First-principles data

Formula  Space group  Theory  Result
Zr2Mn5B4  No. 69  r²SCAN  volume of the unit cell 506.4 Å³; number of atoms in the cell 44; volume per atom 11.51 Å³
Rh2O3  R-3c  r²SCAN  volume of the unit cell (hexagonal axes) 318.6 Å³; number of formula units Z 6